{"formula": "α′-Ag3In", "xc": "r2SCAN", "λe-ph": 0.361, "electron mean free path at 300 K [nm]": 16.65}
{"formula": "orthorhombic Al4 La1 Ni2 Sc1", "sg": "Amm2, no. 38", "xc": "r2SCAN", "λe-ph": 0.876, "electron mean free path at 300 K [nm]": 3.376}
{"formula": "TaV3CN", "sg": "Cm", "xc": "r2SCAN", "remark": "doubtful: the cells may differ in a second way, such as a distortion that only some of them made, so their differences needn't come from the stated change", "λe-ph": 0.413, "electron mean free path at 300 K [nm]": 5.262}